Pd6ZrSb [P4/mmm] by DFT-r2SCAN => wavelength at the reflectance minimum 660 nm, reflectance at the dip minimum 54 %
Y6BiAs2S3 [C2/m] by DFT-r2SCAN => wavelength at the reflectance minimum 710 nm, reflectance at the dip minimum 18 %
Ga2CuHf [Cmcm] by DFT-r2SCAN => wavelength at the reflectance minimum 520 nm, reflectance at the dip minimum 47 %
Sr2MgPtO6 [R-3] by DFT-r2SCAN => wavelength at the reflectance minimum 490 nm, reflectance at the dip minimum 5 %
Heusler AlZrCu2 by DFT-r2SCAN => wavelength at the reflectance minimum 450 nm, reflectance at the dip minimum 36 %
Zn3PdNi2Zr3 [P-62m] by DFT-r2SCAN => wavelength at the reflectance minimum 740 nm, reflectance at the dip minimum 44 %
Ag2Mg [I4/mmm] by DFT-r2SCAN => wavelength at the reflectance minimum 430 nm, reflectance at the dip minimum 46 %
La5PSe4 [I4/mmm] by r2SCAN+rVV10 => wavelength at the reflectance minimum 590 nm, reflectance at the dip minimum 15 %